Ti2MoZr6N3 (C2/m), -3% uniaxial strain along [010] by PBEsol+DMFT -> linear specific heat coefficient γ 30.16 mJ/(mol K²)
NiRuY2 (P4/mmm, #123) by PBEsol+DMFT -> linear specific heat coefficient γ 5.236 mJ/(mol K²)
AlNi5 (Cmmm, #65), -4.5% uniaxial strain along [001] by PBEsol+DMFT -> linear specific heat coefficient γ 47.130 mJ/(mol K²)
Pt2Rh2CuAl3 (Pmmm), 1 + 1 superlattice by PBEsol+DMFT -> linear specific heat coefficient γ 4.656 mJ/(mol K²)
Hf2Cr2AlC3 (P63/mmc) by PBEsol+DMFT -> linear specific heat coefficient γ 34.712 mJ/(mol K²)
PtRhTa (P6_3/mmc, #194) by PBEsol+DMFT -> linear specific heat coefficient γ 1.968 mJ/(mol K²)
RhCo3 (P4/mmm), (110) surface, 5.4 Å film by PBEsol+DMFT -> linear specific heat coefficient γ 81.48 mJ/(mol K²)
InTi3(111) surface (Pm-3m, #221), 4.7 Å film by PBEsol+DMFT -> linear specific heat coefficient γ 31.448 mJ/(mol K²)
S4TaV (P-1, #2) by PBEsol+DMFT -> linear specific heat coefficient γ 21.660 mJ/(mol K²)
Ni2Sn2Al (P-3m1) by PBEsol+DMFT -> linear specific heat coefficient γ 6.865 mJ/(mol K²)
Co4Cu5 (I4/mmm) by PBEsol+DMFT -> linear specific heat coefficient γ 173.07 mJ/(mol K²)
InVSe2 (P-6m2) by PBEsol+DMFT -> linear specific heat coefficient γ 5.708 mJ/(mol K²)
orthorhombic SnTi3 by PBEsol+DMFT -> linear specific heat coefficient γ 10.564 mJ/(mol K²)
CaLuNi2As2 (P-3m1) by PBEsol+DMFT -> linear specific heat coefficient γ 4.974 mJ/(mol K²)
CGeNbZr (P-6m2, #187) by PBEsol+DMFT -> linear specific heat coefficient γ 5.804 mJ/(mol K²)
TiAgAl3 (P3m1) by PBEsol+DMFT -> linear specific heat coefficient γ 8.745 mJ/(mol K²)